Crystal  Space group  Method  Result
CoGa3Ti2  P4/mmm  PET-OMat-S (machine-learned potential)  cell volume V (Z = 1) 87.36 Å³
Al2Cd2Se3Te2  P-3m1  rev-vdW-DF2  cell volume V (9 atoms) 247.8 Å³
zinc-blende gallium phosphide  -  DFT (PBEsol)  cell volume V 160.6 Å³; number of atoms in the cell 8
L12 NaPb3  -  rSCAN  cell volume V (Z = 1) 117.6 Å³